{"compound": "cubic AlN", "space_group": "F-43m, no. 216", "method": "PET-OMAD-S (machine-learned potential)", "unit cell volume [Å³]": 83.97, "number of formula units Z": 4, "volume per atom [Å³]": 10.50}